Calculated properties

YScO3 (space group Ibca)
functional: DFT-r2SCAN
cell volume V: 1071 Å³
number of atoms in the cell: 80
volume per atom: 13.39 Å³

Na2H2SbI (space group Pm)
functional: MACE-MPA-0 (machine-learned potential)
remark: doubtful: it relaxed to a cell whose proportions differ from the given one's by over 8%
cell volume V (Z = 1): 149.6 Å³